Simulation summary

Q: What does r2SCAN+rVV10 give for HfO2 (011) (Pbca) grown on hexagonal WN (0001) (remark: this method missed its lab check)?
A: The out-of-plane electronic dielectric constant of the film is 4.80.